Calculations on V4SnN2Se (P-6m2, No. 187) with PBEsol+SOC (remark: doubtful) yield a total magnetic moment per formula unit of 0.40 μB.

With PBE+U, we obtain for RbK7Mn2O6 (C2/m, No. 12) a net magnetic moment of 0.00 μB/formula unit.